copper iron oxide (CuFeO<sub>2</sub>) (R-3m) / r2SCAN+U / shear modulus of elasticity 49 GPa / tensile modulus 134 GPa
β-BiF<sub>3</sub> / DFT (r2SCAN) / shear modulus of elasticity 33 GPa / tensile modulus 85 GPa